First-principles data

At the r²SCAN level, SmPd2Ga2 (space group I4/mmm) shows a unit-cell volume of 186.3 Å³ and a number of formula units Z of 2.